Formula	Space group	Theory	Result
Na3Mo2Cl9	R32	PBE	mass per unit volume 2.58 g/cc; E_compound − E_competing phases 24 meV/atom; cohesive energy (E_coh) 3.36 eV atom⁻¹
Ho2NBr3	C2/m	optB86b-vdW	mass per unit volume 6.47 g/cc; E_compound − E_competing phases -11 meV/atom